Simulation summary

compound & space group & functional & SC gap [meV] & London magnetic penetration depth [nm] & coherence length ξ [nm] & electronic specific heat coefficient γ including electron-phonon enhancement [mJ/(K² mol of formula units)] & DOS at E$_{F}$ summed over both spin channels [per eV per atom] & ω$_{p}$ [eV] \\
\hline
Zr$_{2}$AlC & #166 & DFT-r2SCAN & 0.020 & 58 & 4600 & 3.7 & 0.29 & 4.0 \\